DFT results

Crystal  Symmetry  Method  Remark  Mixing energy relative to ZrPdAg and ZrPdLi in the I4mm structure [meV/atom]
Zr$_2$Pd$_2$LiAg  No. 38  PET-OMat-S (machine-learned potential)  doubtful: the cell and its end members may not have kept one structure  -8.079